r²SCAN+rVV10 run on Sr8SnBi5 (space group I-4, #82), 119Sn Mössbauer spectrum finished: Sn IS vs. CaSnO3 or SnO2 = 2.37 mm/s, Sn quadrupole splitting = -0.05 mm/s